Calculated properties

1. LaNi2Si in R-3m: r2SCAN electron–phonon coupling constant λ 0.36, partial λ of the lowest three phonon branches relative to λ_tot 39 %, T_c 0.00 K, superconducting critical temperature T_c (anisotropic calculation) 0.12 K, electronic heat capacity coefficient renormalised by electron-phonon coupling 6.8 mJ/(K² mol of formula units), density of states at the Fermi level for both spins 0.53 per eV per atom
2. HfNi2Si2 in I4/mmm, tetragonal: r2SCAN electron–phonon coupling constant λ 0.30, partial λ of the lowest three phonon branches relative to λ_tot 31 %, T_c 0.00 K, superconducting critical temperature T_c (anisotropic calculation) 0.00 K, electronic heat capacity coefficient renormalised by electron-phonon coupling 7.1 mJ/(K² mol of formula units), density of states at the Fermi level for both spins 0.46 per eV per atom
3. LaRhGe2 in Cmcm, orthorhombic: r2SCAN electron–phonon coupling constant λ 0.58, partial λ of the lowest three phonon branches relative to λ_tot 25 %, T_c 1.8 K, superconducting critical temperature T_c (anisotropic calculation) 1.9 K, McMillan T_c 2.0 K, Allen–Dynes T_c 2.1 K
4. Ti8CN7 in Fm-3m, cubic: r2SCAN electron–phonon coupling constant λ 0.63, partial λ of the lowest three phonon branches relative to λ_tot 13 %, T_c 7.4 K, superconducting critical temperature T_c (anisotropic calculation) 7.8 K, McMillan T_c 8.2 K, Allen–Dynes T_c 8.4 K
5. La2NiSb4 in P-4m2, tetragonal: r2SCAN electron–phonon coupling constant λ 0.40, partial λ of the lowest three phonon branches relative to λ_tot 21 %, T_c 0.21 K, superconducting critical temperature T_c (anisotropic calculation) 0.30 K, McMillan T_c 0.24 K, Allen–Dynes T_c 0.24 K